Q: What does PBE give for Nb₄WCN₄ (R3m, rhombohedral)?
A: The volume of the conventional unit cell (hexagonal axes, Z = 3) is 325.0 Å³.